At the r2SCAN+U level, FeAlO(PO4) [P21/c] shows an elastic stiffness constant C11 of 161 GPa, an elastic stiffness constant C12 of 60.2 GPa, an elastic stiffness constant C13 of 76.6 GPa, an elastic stiffness constant C22 of 148 GPa, an elastic stiffness constant C23 of 52.0 GPa and an elastic stiffness constant C33 of 138 GPa.